DFT results

[r2SCAN+rVV10 with HSE06 band edges] CaAl2Si2-type Cd2BaAs2, interstitial As (remark: further charges may be stable): zero phonon line (hole capture at charge 0) = 0.55 eV, relaxation energy (hole capture at charge 0) = 0.55 eV, mean phonon energy (hole capture at charge 0) = 9 meV, lower bound on the Huang Rhys factor (hole capture at charge 0) = 63.0, classical barrier to nonradiative capture (hole capture at charge 0) = 0.00 eV
[r2SCAN with HSE06 band edges] BaSbO2Cl [Cmcm], Sn on Sb's site: zero phonon line (electron capture at charge 0) = 2.54 eV, relaxation energy (electron capture at charge 0) = 1.01 eV, mean phonon energy (electron capture at charge 0) = 50 meV, lower bound on the Huang Rhys factor (electron capture at charge 0) = 20.1, classical barrier to nonradiative capture (electron capture at charge 0) = 0.59 eV, emission peak if radiative (electron capture at charge 0) = 1.54 eV
[r2SCAN+rVV10 with HSE06 band edges] HgMg3Se4 [P-43m, No. 215], interstitial Se: zero phonon line (electron capture at charge +1) = 1.80 eV, relaxation energy (electron capture at charge +1) = 0.31 eV, mean phonon energy (electron capture at charge +1) = 27 meV, lower bound on the Huang Rhys factor (electron capture at charge +1) = 11.5, classical barrier to nonradiative capture (electron capture at charge +1) = 1.76 eV, emission peak if radiative (electron capture at charge +1) = 1.49 eV
[r2SCAN with HSE06 band edges] MgSiP2 [Pna2_1, No. 33], P antisite on the Si site (remark: further charges may be stable): zero phonon line (hole capture at charge -1) = 1.76 eV, relaxation energy (hole capture at charge -1) = 0.98 eV, mean phonon energy (hole capture at charge -1) = 15 meV, lower bound on the Huang Rhys factor (hole capture at charge -1) = 64.2, classical barrier to nonradiative capture (hole capture at charge -1) = 0.16 eV, emission peak if radiative (hole capture at charge -1) = 0.78 eV
[r2SCAN with HSE06 band edges] Ta4Ba5O15 [P-3m1, No. 164], F substituting for O, on the 6i (0.16, 0.84, 0.39) site (remark: further charges may be stable): zero phonon line (hole capture at charge 0) = 4.14 eV, relaxation energy (hole capture at charge 0) = 0.64 eV, mean phonon energy (hole capture at charge 0) = 81 meV, lower bound on the Huang Rhys factor (hole capture at charge 0) = 7.9, classical barrier to nonradiative capture (hole capture at charge 0) = 4.80 eV, emission peak if radiative (hole capture at charge 0) = 3.50 eV
[r2SCAN+rVV10 with HSE06 band edges] MgZnSe2 [Pna21], Zn on Se's site, site 4a at 0.07 0.62 0.37 (remark: further charges may be stable): zero phonon line (electron capture at charge +2) = 1.69 eV, relaxation energy (electron capture at charge +2) = 0.81 eV, mean phonon energy (electron capture at charge +2) = 16 meV, lower bound on the Huang Rhys factor (electron capture at charge +2) = 50.4, classical barrier to nonradiative capture (electron capture at charge +2) = 0.24 eV, emission peak if radiative (electron capture at charge +2) = 0.87 eV
[r2SCAN with HSE06 band edges] CaSnO3 [Pnma], Ca on Sn's site (remark: further charges may be stable): zero phonon line (electron capture at charge -1) = 2.46 eV, relaxation energy (electron capture at charge -1) = 1.18 eV, mean phonon energy (electron capture at charge -1) = 54 meV, lower bound on the Huang Rhys factor (electron capture at charge -1) = 21.8, classical barrier to nonradiative capture (electron capture at charge -1) = 0.35 eV, emission peak if radiative (electron capture at charge -1) = 1.28 eV
[r2SCAN+rVV10 with HSE06 band edges] SnMgAsP [I2_12_12_1, No. 24], O substituting for P: zero phonon line (hole capture at charge -1) = 0.93 eV, relaxation energy (hole capture at charge -1) = 0.39 eV, mean phonon energy (hole capture at charge -1) = 22 meV, lower bound on the Huang Rhys factor (hole capture at charge -1) = 17.6, classical barrier to nonradiative capture (hole capture at charge -1) = 0.19 eV, emission peak if radiative (hole capture at charge -1) = 0.54 eV
[r2SCAN with HSE06 band edges] MgTi2O10P2 [P2_1/c, No. 14], interstitial O: zero phonon line (electron capture at charge +1) = 3.10 eV, relaxation energy (electron capture at charge +1) = 1.53 eV, emission peak if radiative (electron capture at charge +1) = 1.57 eV, emission width at 300 K (electron capture at charge +1) = 0.81 eV
[r2SCAN+rVV10 with HSE06 band edges] HgMgSe2 [P-4m2, No. 115], Se antisite on the Hg site: zero phonon line (electron capture at charge +1) = 0.98 eV, relaxation energy (electron capture at charge +1) = 0.59 eV, mean phonon energy (electron capture at charge +1) = 21 meV, lower bound on the Huang Rhys factor (electron capture at charge +1) = 28.4, classical barrier to nonradiative capture (electron capture at charge +1) = 0.06 eV
[r2SCAN+rVV10 with HSE06 band edges] CdRbCl3 [Pnma, No. 62], Rb antisite on the Cd site (remark: further charges may be stable): zero phonon line (electron capture at charge 0) = 3.33 eV, relaxation energy (electron capture at charge 0) = 1.64 eV, mean phonon energy (electron capture at charge 0) = 27 meV, lower bound on the Huang Rhys factor (electron capture at charge 0) = 61.6, classical barrier to nonradiative capture (electron capture at charge 0) = 0.44 eV, emission peak if radiative (electron capture at charge 0) = 1.69 eV
[r2SCAN with HSE06 band edges] Cu2GaAlSe2S2 [C2], Si on Al's site (remark: further charges may be stable): zero phonon line (hole capture at charge -1) = 1.99 eV, relaxation energy (hole capture at charge -1) = 0.78 eV, emission peak if radiative (hole capture at charge -1) = 1.21 eV, emission width at 300 K (hole capture at charge -1) = 0.48 eV
[r2SCAN with HSE06 band edges] RbTiO5P [Pna2_1, No. 33], N substituting for O, Wyck. 4a, frac. coords. 0.11 0.81 0.53: zero phonon line (electron capture at charge 0) = 2.43 eV, relaxation energy (electron capture at charge 0) = 1.37 eV, mean phonon energy (electron capture at charge 0) = 75 meV, lower bound on the Huang Rhys factor (electron capture at charge 0) = 18.4, classical barrier to nonradiative capture (electron capture at charge 0) = 0.20 eV, emission peak if radiative (electron capture at charge 0) = 1.06 eV
[r2SCAN with HSE06 band edges] Ca2SiS4 [Pnma, No. 62], Pm substituting for Ca, 4c lattice site at (0.23, 0.25, 0.48) in reduced coordinates (remark: further charges may be stable): zero phonon line (hole capture at charge 0) = 3.37 eV, relaxation energy (hole capture at charge 0) = 0.33 eV, mean phonon energy (hole capture at charge 0) = 40 meV, lower bound on the Huang Rhys factor (hole capture at charge 0) = 8.1, classical barrier to nonradiative capture (hole capture at charge 0) = 7.08 eV, emission peak if radiative (hole capture at charge 0) = 3.04 eV
[r2SCAN+rVV10 with HSE06 band edges] V2O5 [C2/m, No. 12], Cl substituting for O, on the 4i (0.15, 0, 0.48) site (remark: further charges may be stable): zero phonon line (hole capture at charge 0) = 2.67 eV, relaxation energy (hole capture at charge 0) = 0.37 eV, mean phonon energy (hole capture at charge 0) = 89 meV, lower bound on the Huang Rhys factor (hole capture at charge 0) = 4.1, classical barrier to nonradiative capture (hole capture at charge 0) = 3.63 eV, emission peak if radiative (hole capture at charge 0) = 2.30 eV
[r2SCAN with HSE06 band edges] TiAg2F6 [P4_2/mnm, No. 136], Ga substituting for Ti (remark: further charges may be stable): zero phonon line (electron capture at charge 0) = 2.46 eV, relaxation energy (electron capture at charge 0) = 1.03 eV, mean phonon energy (electron capture at charge 0) = 49 meV, lower bound on the Huang Rhys factor (electron capture at charge 0) = 21.2, classical barrier to nonradiative capture (electron capture at charge 0) = 0.50 eV, emission peak if radiative (electron capture at charge 0) = 1.43 eV
[HSE06 hybrid DFT] rutile GeO2, C substituting for O (remark: further charges may be stable): zero phonon line (hole capture at charge -1) = 2.13 eV, relaxation energy (hole capture at charge -1) = 0.91 eV, mean phonon energy (hole capture at charge -1) = 76 meV, lower bound on the Huang Rhys factor (hole capture at charge -1) = 12.0, classical barrier to nonradiative capture (hole capture at charge -1) = 0.41 eV, emission peak if radiative (hole capture at charge -1) = 1.23 eV
[r2SCAN with HSE06 band edges] CdGaPS [R3m], Ga vacancy: zero phonon line (hole capture at charge -2) = 1.06 eV
[r2SCAN with HSE06 band edges] β-Mo2HfO8 [C2/c, No. 15], Pm substituting for Hf: zero phonon line (electron capture at charge 0) = 3.37 eV, relaxation energy (electron capture at charge 0) = 1.20 eV, mean phonon energy (electron capture at charge 0) = 62 meV, lower bound on the Huang Rhys factor (electron capture at charge 0) = 19.2, classical barrier to nonradiative capture (electron capture at charge 0) = 0.98 eV, emission peak if radiative (electron capture at charge 0) = 2.17 eV
[r2SCAN with HSE06 band edges] zinc-blende CdS [F-43m], interstitial W (remark: further charges may be stable): zero phonon line (electron capture at charge +4) = 1.22 eV, relaxation energy (electron capture at charge +4) = 0.34 eV, mean phonon energy (electron capture at charge +4) = 21 meV, lower bound on the Huang Rhys factor (electron capture at charge +4) = 15.9, classical barrier to nonradiative capture (electron capture at charge +4) = 0.57 eV, emission peak if radiative (electron capture at charge +4) = 0.88 eV
[r2SCAN with HSE06 band edges] olivine-type Mg2SiS4, Mg antisite on the Si site (remark: further charges may be stable): zero phonon line (electron capture at charge -1) = 2.62 eV, relaxation energy (electron capture at charge -1) = 0.56 eV, mean phonon energy (electron capture at charge -1) = 34 meV, lower bound on the Huang Rhys factor (electron capture at charge -1) = 16.4, classical barrier to nonradiative capture (electron capture at charge -1) = 1.88 eV, emission peak if radiative (electron capture at charge -1) = 2.06 eV
[r2SCAN with HSE06 band edges] LiTa3O8 [C2/c], O vacancy, site 8f at 0.15 0.05 0.06 (remark: further charges may be stable): zero phonon line (hole capture at charge +1) = 3.83 eV, relaxation energy (hole capture at charge +1) = 1.41 eV, mean phonon energy (hole capture at charge +1) = 59 meV, lower bound on the Huang Rhys factor (hole capture at charge +1) = 24.1, classical barrier to nonradiative capture (hole capture at charge +1) = 1.04 eV, emission peak if radiative (hole capture at charge +1) = 2.42 eV
[r2SCAN+rVV10 with HSE06 band edges] AgVO3·H2O [Pnma, No. 62], F substituting for O, 4c lattice site at (0.45, 0.25, 0.84) in reduced coordinates (remark: further charges may be stable): zero phonon line (electron capture at charge +1) = 1.87 eV, relaxation energy (electron capture at charge +1) = 0.74 eV, mean phonon energy (electron capture at charge +1) = 97 meV, classical barrier to nonradiative capture (electron capture at charge +1) = 0.44 eV, emission peak if radiative (electron capture at charge +1) = 1.13 eV, emission width at 300 K (electron capture at charge +1) = 0.64 eV
[HSE06 hybrid DFT] YLa3O6 [Ia-3, No. 206], N substituting for O (remark: further charges may be stable): zero phonon line (electron capture at charge 0) = 2.32 eV, relaxation energy (electron capture at charge 0) = 0.97 eV, mean phonon energy (electron capture at charge 0) = 47 meV, lower bound on the Huang Rhys factor (electron capture at charge 0) = 20.9, classical barrier to nonradiative capture (electron capture at charge 0) = 0.47 eV, emission peak if radiative (electron capture at charge 0) = 1.35 eV